{"compound": "RhCuAl2", "space_group": "P4/mmm", "method": "DFT (PBEsol)", "D_calc [g cm⁻³]": 7.022, "mean nearest-neighbour distance [angstrom]": 2.566, "lattice parameter a [angstrom]": 2.962, "lattice constant c [angstrom]": 5.941, "mean distance d_avg of the 8 nearest atoms from the Cu site [angstrom]": 2.564}
{"compound": "BaLaNiRuO₆", "space_group": "R3, rhombohedral", "method": "r2SCAN meta-GGA", "D_calc [g cm⁻³]": 7.07, "crystal binding energy relative to isolated atoms [eV atom⁻¹]": 5.68}
{"compound": "Mn-Fe-Co compound Mn₃Fe₅Co₈", "space_group": "R-3m, rhombohedral", "method": "r2SCAN meta-GGA", "D_calc [g cm⁻³]": 8.27, "energy above the lowest-energy combination of other phases [meV/atom]": -2, "crystal binding energy relative to isolated atoms [eV atom⁻¹]": 4.65, "density of states at the Fermi level [per eV per atom]": 0.16}
{"compound": "CdIn2S4", "space_group": "P-3m1", "measured": "CdIn2S4 (Fd-3m): density 5 g/cm³", "method": "r2SCAN meta-GGA", "D_calc [g cm⁻³]": 4.42, "energy above the lowest-energy combination of other phases [meV/atom]": 68, "crystal binding energy relative to isolated atoms [eV atom⁻¹]": 3.27}
{"compound": "NaCa2AuO4", "space_group": "P4/m", "method": "r2SCAN meta-GGA", "D_calc [g cm⁻³]": 5.58, "crystal binding energy relative to isolated atoms [eV atom⁻¹]": 4.48}
{"compound": "scandium nickel carbide (ScNiC₂)", "space_group": "P4/nmm, tetragonal", "method": "r2SCAN meta-GGA", "D_calc [g cm⁻³]": 5.22, "energy above the lowest-energy combination of other phases [meV/atom]": 19, "crystal binding energy relative to isolated atoms [eV atom⁻¹]": 6.35, "density of states at the Fermi level [per eV per atom]": 0.42}
{"compound": "Pd2Sn4Sb3", "space_group": "R-3m", "system": "no spin", "method": "r2SCAN meta-GGA", "D_calc [g cm⁻³]": 7.66, "crystal binding energy relative to isolated atoms [eV atom⁻¹]": 3.38, "density of states at the Fermi level [per eV per atom]": 0.451}
{"compound": "palladium chromium oxide (PdCr₃O₈)", "space_group": "C2/m, monoclinic", "method": "r2SCAN meta-GGA", "D_calc [g cm⁻³]": 4.42, "crystal binding energy relative to isolated atoms [eV atom⁻¹]": 4.80, "density of states at the Fermi level [per eV per atom]": 0.22}